Compound, Functional, Normal stiffness [GPa/nm], Tangential interface stiffness (Kt) [GPa/nm], Interlayer gap d_gap (nucleus to nucleus) [Å]
bilayer of NbOsS4, r2SCAN+rVV10, 74.1, 21.2, 2.55
bilayer CrCu2S4, r2SCAN+rVV10, 63.4, 25.4, 2.43